Calculated properties

Within r2SCAN, monoclinic Re2La3O10 [C2/m] is found to have a conventional cell volume of 400.2 Å³ and a number of atoms in the cell of 30.

monoclinic Ca4PCl5 [C2/m] was studied in PET-OMat-S (machine-learned potential), where its conventional cell volume (Z = 2) equals 566.1 Å³.

AgIr3Ni2 [P3m1] was studied in r2SCAN, where its conventional cell volume (Z = 1) equals 82.48 Å³.

monoclinic Zn11PdMg17 [Cm] was studied in r2SCAN, where its conventional cell volume equals 1047 Å³ and its number of atoms in the cell equals 58.

orthorhombic Mn3LaSr2O7 [Pmmm] was studied in PBE+U, where its conventional cell volume equals 188.5 Å³ and its number of formula units Z equals 1.

tetragonal ZnCrHf2 [P4/mmm] was studied in PBEsol, where its conventional cell volume (Z = 1) equals 66.94 Å³ and its volume per atom equals 16.73 Å³.

Within r2SCAN, orthorhombic P2Se5 (phosphorus pentaselenide) [Fdd2] is found to have a conventional cell volume (Z = 8) of 1701 Å³.

Within r2SCAN, rhombohedral Ag2SiTeO6 [R3] is found to have a conventional cell volume (hexagonal axes) of 368.6 Å³, a number of atoms in the cell of 30 and a volume per atom of 12.29 Å³.

Within r²SCAN+rVV10, wurtzite gallium phosphide [P6_3mc] is found to have a conventional cell volume (Z = 2) of 80.36 Å³.

Within r2SCAN, bcc iron is found to have a conventional cell volume (2 atoms) of 23.55 Å³ and a volume per atom of 11.78 Å³.

tetragonal Zn4Au5Sc [P4/mmm] was studied in r2SCAN, where its conventional cell volume (Z = 1) equals 163.3 Å³.

Within PET-MAD-S 1.6 (machine-learned potential), CsO [Immm] is found to have a conventional cell volume (8 atoms) of 210.0 Å³.

Within r²SCAN+rVV10, tetragonal ordered Cs0.5Na0.5Te [I4/mcm] is found to have a conventional cell volume (16 atoms) of 660.2 Å³.

Within r²SCAN+rVV10, Ti2AlC MAX phase [P63/mmc] is found to have a conventional cell volume (Z = 2) of 110.2 Å³.

Within revPBE+D3(BJ), wurtzite aluminum antimonide is found to have a conventional cell volume of 113.6 Å³ and a number of formula units Z of 2.

Within r2SCAN, Na2H4Te2O7 [P-1] is found to have a conventional cell volume (Z = 2) of 389.1 Å³.

FeB-type zirconium monogermanide was studied in r2SCAN, where its conventional cell volume (8 atoms) equals 150.4 Å³ and its volume per atom equals 18.80 Å³.

B20 nickel monosilicide was studied in PW91, where its conventional cell volume (8 atoms) equals 93.07 Å³ and its volume per atom equals 11.63 Å³.

tetragonal AlMnCoO4 [P4_122] was studied in r²SCAN+U, where its conventional cell volume (Z = 4) equals 283.9 Å³.

Within rSCAN, BiSb [R3m] is found to have a conventional cell volume (hexagonal axes) of 206.0 Å³ and a number of atoms in the cell of 6.

orthorhombic TiRbSSe [Pmm2] was studied in PET-OMat-S (machine-learned potential), where its conventional cell volume equals 131.1 Å³ and its number of atoms in the cell equals 4.

Within r2SCAN, tetragonal InCu2La5 [I4/mcm] is found to have a conventional cell volume of 947.2 Å³, a number of formula units Z of 4 and a volume per atom of 29.60 Å³.

Within PBEsol, hexagonal Ru3Ca7 [P6_3mc] is found to have a conventional cell volume (20 atoms) of 513.4 Å³ and a volume per atom of 25.67 Å³.

orthorhombic Zn2La [Imma] was studied in PBEsol, where its conventional cell volume equals 253.2 Å³ and its number of formula units Z equals 4.